DFT results

r²SCAN gives U2Rh3Si5 in Ibam a volume of the conventional unit cell (Z = 4) of 663.2 Å³ and a volume per atom of 16.58 Å³.
SevenNet-l3i5 (machine-learned potential) predicts that intermetallic Ca3PdIn3Sn2 in P-62m has a volume of the conventional unit cell of 234.1 Å³ and a number of formula units Z of 1.